Simulation summary

Within r2SCAN with HSE06 band edges, the Al_i defect in cubic AlLiGe (F-43m) (growth conditions giving the lowest defect formation energy) (remark: further charges may be stable) is found to have a formation energy (EF = Eg/2) of 2.31 eV.

Within r2SCAN and r2SCAN+rVV10, tetragonal GaAgSe2 (P-4m2) is found to have an εs of 11.1. As measured, GaAgSe2 (I-42d) has a static permittivity of 10.5 (single crystal, in the basal plane, unclamped).

Within r²SCAN, tetragonal Gd2Ba3O7(105) surface (I4/mmm) (top layer BaGd2O2, then Ba and, on the other side, top layer Ba, then 5 O) is found to have a γ_avg of 0.71 J/m² and an isotropic part of the mean tensile surface stress of 0.2 N/m.

Within r²SCAN, monoclinic Mo7Cs2O22 (C2/c) is found to have a linear pressure coefficient of Eg of 0.2 meV/GPa, a calculated hydrostatic deformation potential of the gap (dE_g/dlnV) of 0.00 eV, a calculated derivative of the smallest direct gap with respect to ln V of 0.00 eV and a bulk modulus of 17.8 GPa.